optPBE-vdW gives Mg3YTe4 (Cmmm) (+3% equibiaxial strain in (001)) a reflectance at 589 nm of 26.88 %, a refractive index n (λ = 589 nm) of 3.128, a k (589 nm) of 0.270, a refractive index n (λ = 193 nm) of 1.191 and a k (193 nm) of 1.999. r2SCAN+rVV10 gives Nb2Ru (I4/mmm) a reflectance at 589 nm of 59.73 %, a refractive index n (λ = 589 nm) of 4.484, a k (589 nm) of 3.803, a refractive index n (λ = 193 nm) of 1.064 and a k (193 nm) of 2.928. r2SCAN+D3(BJ) predicts that HfNbPtS6 (P3m1) (+1% uniaxial strain parallel to [11-20]) has a reflectance at 589 nm of 36.11 %, a refractive index n (λ = 589 nm) of 3.707, a k (589 nm) of 1.027, a refractive index n (λ = 193 nm) of 2.190 and a k (193 nm) of 1.812. r2SCAN gives ε-Fe2N-type W2C (under biaxial strain of +2% in the (11-20) plane, other dimensions fixed) a reflectance at 589 nm of 51.53 %, a refractive index n (λ = 589 nm) of 3.451, a k (589 nm) of 2.944, a refractive index n (λ = 193 nm) of 2.245 and a k (193 nm) of 2.213. DD-r2SCANH predicts that SiCl4 (I-43m) (pressure: 1.5 GPa) (remark: doubtful: the result may owe much to the strain of another method's geometry) has a reflectance at 589 nm of 4.911 %, a refractive index n (λ = 589 nm) of 1.569 and a refractive index n (λ = 193 nm) of 1.677. sX-LDA predicts that SnZnSe2 (Pmmn) has a reflectance at 589 nm of 44.45 %, a refractive index n (λ = 589 nm) of 4.657, a refractive index n (λ = 193 nm) of 1.788 and a k (193 nm) of 1.856. rSCAN gives HfZr2PtAu2Al3 (Amm2) (-4.5% equibiaxial strain in (001)) a reflectance at 589 nm of 52.14 %, a refractive index n (λ = 589 nm) of 3.545, a k (589 nm) of 2.995, a refractive index n (λ = 193 nm) of 1.970 and a k (193 nm) of 2.127. revTPSS predicts that HP-clinoenstatite MgSiO3 (+2% equibiaxial strain in (100)) has a reflectance at 589 nm of 6.907 %, a refractive index n (λ = 589 nm) of 1.713, a k (589 nm) of 0.000, a refractive index n (λ = 193 nm) of 1.968 and a k (193 nm) of 0.152. Measurements on unstrained MgSiO3 (clinoenstatite) find a refractive index of 1.66 (at 589 nm, single listed index). PBEsol predicts that Hf2S2SeTe (P21/m) (remark: doubtful) has a reflectance at 589 nm of 44.46 % and a k (589 nm) of 2.376. rev-vdW-DF2 gives InB3N2P2 (Pmm2) (+1.5% biaxial strain in the (010) plane) a reflectance at 589 nm of 35.15 %, a refractive index n (λ = 589 nm) of 3.057, a k (589 nm) of 1.548, a refractive index n (λ = 193 nm) of 3.397 and a k (193 nm) of 1.325. HSE06 gives Cs5AuO2S (P4/mmm) a reflectance at 589 nm of 9.503 %, a refractive index n (λ = 589 nm) of 1.891, a k (589 nm) of 0.000, a refractive index n (λ = 193 nm) of 1.591 and a k (193 nm) of 0.525. r2SCAN gives metacinnabar (HgS) (+2.4% uniaxial strain parallel to [110]) a reflectance at 589 nm of 26.38 %, a refractive index n (λ = 589 nm) of 2.934, a k (589 nm) of 0.682, a refractive index n (λ = 193 nm) of 1.822 and a k (193 nm) of 1.432. In the lab, unstrained HgS (F-43m) shows a refractive index of 3.37 (at 589 nm, cation coordination 4, mean if anisotropic). PBEsol predicts that Ag3GeS4 (Pmn21) (-2% uniaxial strain parallel to [001]) has a reflectance at 589 nm of 18.91 %, a refractive index n (λ = 589 nm) of 2.499, a k (589 nm) of 0.289, a refractive index n (λ = 193 nm) of 2.223 and a k (193 nm) of 1.588.